DFT results

When Ir2Si on Si(001), with segregated Y is calculated with r²SCAN, the interfacial energy γ is -0.55 J/m^2.
When NbIr3 deposited on Ge(111) is calculated with r²SCAN, the interfacial energy γ is 1.46 J/m^2.
We ran r²SCAN on Pd deposited on GaP(001) and found that its interfacial energy γ is -1.49 J/m^2.
When PdIn on 6H-SiC(000-1) is calculated with r²SCAN, the interfacial energy γ is 1.59 J/m^2.